Calculations on Pt(100) on hexagonal CuAlO2(10-10) with r2SCAN+rVV10 (remark: this method failed a lab check: work of separation) yield a work of separation (WoS) of 1.27 J/m².
With GGA-PBEsol, we obtain for antiperovskite Mn3PdN (Pm-3m) a resistivity at 300 K with current parallel to a of 59 μΩ·cm and an electrical resistivity along the c axis at 300 K of 120 μΩ·cm.